Simulation summary

compound & space group & case & functional & remark & result \\
\hline
Y₂Sc₂O (yttrium scandium oxide) & P4/mmm & - & DFT (PBEsol) & - & resistivity at 300 K 44 μΩ cm \\
cubic Laves phase MgCu₂(100) on top of B2 NdZn(100) & - & - & r2SCAN+rVV10 & - & work of separation 2.76 J/m²; shortest distance across 2.31 Å; contact potential 0.26 eV \\
amorphous Y0.6Si0.4O1.7 on Ga2AsP & - & - & r2SCAN with hybrid band edges & a learned potential made the glass; this method failed its lab check & electron barrier 2.243 eV; hole barrier 2.848 eV \\
Ga₀.₈₁₂₅Al₀.₁₈₇₅As/aluminum arsenide heterojunction, pseudomorphic on GaAs(110) & - & - & HSE06 with spin–orbit coupling & - & electron barrier from the first layer into the second -0.036 eV; hole barrier from the first layer into the second 0.470 eV; theoretical first layer's gap 1.534 eV; theoretical second layer's gap 1.969 eV \\
h-lutetium manganite & P6₃cm & - & r2SCAN+U & - & magnetisation 0.26 T \\
In₄P₆N₁₂S & Cm & - & r2SCAN meta-GGA & - & mean Bader charge (In) 1.19 e; mean Bader charge (P) 3.64 e; mean Bader charge (N) -2.14 e; mean Bader charge (S) -0.89 e \\
(Ta₂O₅)₀.₃₆₉(TiO₂)₀.₂₉₈(GeO₂)₀.₂₈₄(Nb₂O₅)₀.₀₅ glass & - & - & r2SCAN+rVV10 & a learned potential made the glass & electronic dielectric constant 4.14; static dielectric constant 18.4 \\
BaCa₂BiAs (barium calcium bismuth arsenide) & P4mm & - & r2SCAN+rVV10 & - & elastic constant (C11) 56.4 GPa; elastic constant (C12) 11.2 GPa; elastic constant (C13) 21.8 GPa; elastic constant (C33) 27.6 GPa; elastic constant (C44) 6.0 GPa; elastic constant (C66) 19.9 GPa \\
CaSn intermetallic & Cmcm & - & r2SCAN meta-GGA & - & colour CIELAB (L*) 76; colour CIELAB (a*) 0.00; colour CIELAB (b*) 5; colour CIELAB (C*) 5 \\
alpha-gallium phosphate & - & 600 K & r2SCAN meta-GGA & - & cubic forces at classical thermal displacements percent of harmonic 19 \\
NaHoS₂ (sodium holmium sulfide) & R-3m & electrons in the conduction band & HSE06 hybrid DFT & - & Seebeck coefficient at 600 K (doping 1e+18 per cm³) -620 μV/K; Seebeck coefficient at 600 K (doping 1e+19 per cm³) -422 μV/K; Seebeck coefficient at 600 K (doping 1e+20 per cm³) -230 μV/K; Seebeck coefficient at 600 K (doping 1e+21 per cm³) -80 μV/K \\
hexagonal cadmium sulfide (11-20) on top of tetragonal copper indium sulfide (101) & - & - & r2SCAN+rVV10 & - & work of separation 0.61 J/m²; shortest distance across 2.52 Å; interface dipole -0.16 eV \\